* Y6IrTe5 (C2/m): r2SCAN+rVV10 avg. Bader charge (Y) 1.70 e, avg. Bader charge (Ir) -3.11 e, avg. Bader charge (Te) -1.42 e
* NbRuTi (Cmcm): r2SCAN avg. Bader charge (Ti) 1.34 e, avg. Bader charge (Nb) 0.25 e, avg. Bader charge (Ru) -1.59 e